CeCo2P2 in I4/mmm; DFT-LDA (remark: other calculations of this phase find no net moment); magnetic moment per formula unit: 1.21 μB
Rb2ZnSnS4 in I-4; HSE06 hybrid DFT; magnetic moment per formula unit: 0.00 μB
CoTeSe in P21/c; r2SCAN meta-GGA; magnetic moment per formula unit: 1.00 μB
CrRu3 in P63/mmc; r2SCAN meta-GGA; magnetic moment per formula unit: 0.8 μB
CaI2 in R-3m; r²SCAN+rVV10; magnetic moment per formula unit: 0.00 μB
beta-Mn2V2O7 in C2/m; PBE+U; magnetic moment per formula unit: 10.00 μB
Sc2HfCo in Cmcm; r2SCAN meta-GGA; magnetic moment per formula unit: 0.00 μB
Sr4V4O11 in Pm; HSE06 hybrid DFT; magnetic moment per formula unit: 0.00 μB
Cd2Sn2As3N in C2; r2SCAN meta-GGA; magnetic moment per formula unit: 0.00 μB
Tl2CdBrCl3 in P21/m; DFT (PBE); magnetic moment per formula unit: 0.00 μB
Sr2Ru3O8 in C2/m; r2SCAN meta-GGA; magnetic moment per formula unit: 0.00 μB
monoclinic Gd2O3 in C2/m; HSE06 hybrid DFT (remark: other calculations of this phase find no net moment); magnetic moment per formula unit: 14.0 μB
Li2CoSnS4 in I-42m; DFT-LDA (remark: another spin order may be lower); magnetic moment per formula unit: 3.00 μB
NpSe in Fm-3m; DFT-LDA (remark: another spin order may be lower); magnetic moment per formula unit: 4.10 μB
K2Sr2NpO6 in C2/m; r²SCAN+U; magnetic moment per formula unit: 1.00 μB
S6Cl2 in C2; r²SCAN+D4; magnetic moment per formula unit: 0.00 μB
Bi2SnSe4 in R3m; r2SCAN meta-GGA; magnetic moment per formula unit: 0.00 μB
Rb2Zn3Te4 in C222; r²SCAN+rVV10; magnetic moment per formula unit: 0.00 μB
Cs4NiO4 in C2/m; DFT-LDA (remark: another spin order may be lower); magnetic moment per formula unit: 2.00 μB
Ag3PtI2Cl6 in C2/m; r²SCAN+rVV10; magnetic moment per formula unit: 0.00 μB
Sr5Ti2N6 in C2/c; HSE06+D3; magnetic moment per formula unit: 0.00 μB
Zn4GeO6 in P3; r2SCAN meta-GGA; magnetic moment per formula unit: 0.00 μB
MgCrO4 in Cmcm; r2SCAN meta-GGA; magnetic moment per formula unit: 0.00 μB
Rb21Ge5O4 in I-4; DFT (PBEsol); magnetic moment per formula unit: 0.00 μB
Fe2RhMn3Ni2 in R3m; r2SCAN meta-GGA (remark: another spin order may be lower); magnetic moment per formula unit: 18.72 μB
Ca5Si2N6 in C2/m; r2SCAN meta-GGA; magnetic moment per formula unit: 0.00 μB
GaAlAs2 in P-4m2; r²SCAN+rVV10; magnetic moment per formula unit: 0.00 μB
C6H4O2NCl in P1; r²SCAN+D4; magnetic moment per formula unit: 0.00 μB
La2CoTiO6 in P4/mmm; RPBE (remark: doubtful; another spin order may be lower); magnetic moment per formula unit: 0.66 μB
Rb2Sr4PbBi2 in P-3m1; r2SCAN meta-GGA; magnetic moment per formula unit: 0.00 μB
CaMg2Pd in Cmcm; r2SCAN meta-GGA; magnetic moment per formula unit: 0.00 μB
NbMoHf2O8 in C222; r2SCAN meta-GGA (remark: another spin order may be lower); magnetic moment per formula unit: 3.0 μB